Nd3Pd3Bi4 intermetallic (No. 146) | r2SCAN | bulk modulus B: 74 GPa
TiMoCo6 intermetallic (No. 187) | SevenNet-l3i5 (machine-learned potential) | bulk modulus B: 212 GPa